First-principles data

crystal & space group & method & mean Bader basin volume V_Bader of Na [Å3] & mean Bader basin volume V_Bader of Ag [Å3] & mean Bader basin volume V_Bader of Ca [Å3] & mean Bader basin volume V_Bader of Cl [Å3] \\
\hline
CaAg₂Na₂Cl₆ & C2/m & r2SCAN+rVV10 & 8.9 & 19.4 & 12.9 & 30.6 \\